Computed values

formula  space group  functional  remark  result
In7AlSb8  F-43m  r²SCAN + SOC  The undoped crystal's own electrons and holes change the coefficient by 10 μV/K or more up to 10¹⁸ per cm³ at 300 K, up to 10¹⁹ at 600 K and up to 10¹⁹ at 900 K, and the second set's often at heavier doping and lower temperature too. Those values, of which some even have their sign reversed, hang on the gap, and on giving electrons and holes the same relaxation time. r2SCAN usually makes a gap too narrow. HSE06 gives these bands a gap of 0.38 eV  undoped Seebeck coefficient (300 K) -174 μV/K; undoped Seebeck coefficient (600 K) -103 μV/K; undoped Seebeck coefficient (900 K) -92 μV/K
Rb2PtC2  P-3m1  r²SCAN + SOC  The undoped crystal's own electrons and holes change the coefficient by 10 μV/K or more up to 10¹⁹ per cm³ at 900 K, and the second set's often at heavier doping and lower temperature too. Those values hang on the gap, and on giving electrons and holes the same relaxation time. r2SCAN usually makes a gap too narrow. HSE06 gives these bands a gap of 1.49 eV  undoped Seebeck coefficient (600 K) -59 μV/K; undoped Seebeck coefficient (900 K) -20 μV/K